DFT results

Task: estimate the r2SCAN meta-GGA result for Mg14GaSb [P-6m2].
Answer: unscreened plasma energy of free electrons 4.57 eV, least unscreened plasma energy over polarisations 4.36 eV, lowest plasmon 11.66 eV, plasmonic quality −ε1/ε2 at 633 nm 1.6, sunlight absorbed by an opaque piece 17 % and daylight through a 10 nm film 17 %

Q: What does SOGGA give for Ir2AuZn3 [Cmmm]?
A: The lowest optical phonon at the zone centre (negative if imaginary) is 65.38 cm⁻¹.

Task: estimate the r²SCAN+rVV10 with HSE06 band edges result for the CdF2(110)/LaTaO4(100) interface.
Answer: valence offset (film less substrate) -1.84 eV and conduction offset (film less substrate) -1.61 eV

Q: What does r²SCAN+rVV10 give for the (11-3) surface plane of beta-TiLi2O3 [C2/c, No. 15]?
A: The surface energy is 1.28 J/m2.